DFT results

Q: What does DFT-PBE give for BaLiP in P6_3/mmc?
A: The net magnetic moment is 0.00 μB/atom.

Q: What does PET-OMat-S (machine-learned potential) give for VNb2HfC4 in R3m?
A: The formation energy is -0.60 eV/atom.